Q: What does B3LYP+D3(BJ)-ATM give for Sm2Hf2O7 (Fd-3m, No. 227) (remark: other calculations of this phase find no net moment)?
A: The total spin moment is 10.00 μB per formula unit.